A neutral O monovacancy in SrZn(SeO$_3$)$_2$ (P2$_1$/c, #14) (Wyckoff 4e, x = 0.1, y = 0.52, z = 0.73, oxygen-rich growth conditions) was studied in r2SCAN, where its unrelaxed formation energy equals 3.39 eV and its change of net moment equals 0.0 μB.

Within r2SCAN, half-Heusler HfCoAs is found to have an electron density of states mass of 6.8 m_e, an effective density of conduction states at 300 K of 4.4e+20 per cm³, a distance to the next conduction band of 1.14 eV, a hole mass of 1.3 m_e, a hole density of states mass of 5.4 m_e and an effective density of valence states at 300 K of 3.2e+20 per cm³.

Fr9Bi2Sb (Immm) was studied in HSE06, where its energy of mixing from Fr3Bi and Fr3Sb in the Fm-3m structure equals 0.212 meV/atom.

KBa$_4$Sb$_3$O (I4/mcm, #140) was studied in r2SCAN, where its density equals 4.87 g/cm³, its energy above competing phases equals -45 meV/atom and its cohesive energy equals 3.73 eV/atom.

LaCo$_3$ (R$\bar{3}$m, #166) was studied in r2SCAN, where its net magnetic moment equals 0.00 μB per atom.

Within r2SCAN, Ti2GeSi (P21/m) is found to have a rms displacement along one axis at 0 K (Ti) of 0.041 Å, a rms displacement along one axis at 0 K (Ge) of 0.037 Å and a rms displacement along one axis at 0 K (Si) of 0.045 Å.

cubic Laves phase TaCr$_2$ (temperature: 600 K) was studied in r2SCAN (remark: metallic, and in good metals electrons carry most of the heat; by r2SCAN, their part is 19 W/(m K) at 300 K; the lattice part leaves out scattering by electrons, so may be too high), where its lattice thermal conductivity equals 18 W/(m K), its isotopically pure lattice thermal conductivity equals 18 W/(m K), its lattice thermal conductivity in 100 nm grains equals 9.9 W/(m K), its lattice thermal diffusivity equals 5.9 mm²/s, its isochoric heat capacity equals 2.96 MJ/(m³ K) and its heat capacity weighted anharmonic linewidth percent of frequency equals 0.54.

Within MS-B86bl, CaIrSn (P4/nmm, #129) (under 6 GPa pressure) is found to have a volume of 21.7 Å³ per atom.

Within r2SCAN, IrAuB (Fddd, #70) is found to have an interband ε2 (3 eV) of 14 and an interband ε2 (5 eV) of 8.6.

MgGa$_2$SSe$_3$ (P1, #1) (uniaxial strain ∥ [001]: -1%) was studied in mTASK, where its theoretical smallest direct gap equals 3.914 eV.

Sr2LaSe3 (C2/m) was studied in r²SCAN+rVV10, where its nearest neighbours (La–Se) equals 3.06 Å and its nearest neighbours (Sr–Se) equals 3.08 Å.

Within r2SCAN, AgMgAlF$_6$ (P$\bar{3}$1c, #163) is found to have a mean Bader basin volume (Ag) of 20.3 Å³, a mean Bader basin volume (Mg) of 4.5 Å³, a mean Bader basin volume (Al) of 3.0 Å³ and a mean Bader basin volume (F) of 14.6 Å³.